Calculated properties

* InGa$_5$ [#71]: r2SCAN meta-GGA spectral width of the hyperbolic regime 0.00 eV, mean ε2 over 800–2500 nm (interband only, no Drude term) 96
* NiSc6S4 [Cmcm]: r2SCAN meta-GGA spectral width of the hyperbolic regime 0.00 eV, mean ε2 over 800–2500 nm (interband only, no Drude term) 33
* Ca$_2$MgRh$_5$B$_2$ [#127]: r2SCAN meta-GGA spectral width of the hyperbolic regime 0.00 eV, mean ε2 over 800–2500 nm (interband only, no Drude term) 32
* V$_2$MoCo [#123]: r2SCAN meta-GGA spectral width of the hyperbolic regime 0.00 eV, mean ε2 over 800–2500 nm (interband only, no Drude term) 53
* Ta$_2$NbAlB$_8$ [#191]: r2SCAN meta-GGA spectral width of the hyperbolic regime 0.00 eV, mean ε2 over 800–2500 nm (interband only, no Drude term) 39
* LaBi2O6 [P-31m]: r2SCAN meta-GGA spectral width of the hyperbolic regime 0.27 eV, mean ε2 over 800–2500 nm (interband only, no Drude term) 0.72
* AuGeSi [#38]: r2SCAN meta-GGA spectral width of the hyperbolic regime 0.44 eV, mean ε2 over 800–2500 nm (interband only, no Drude term) 4.4
* Li$_2$In$_5$ [#127]: r2SCAN meta-GGA spectral width of the hyperbolic regime 0.00 eV, mean ε2 over 800–2500 nm (interband only, no Drude term) 71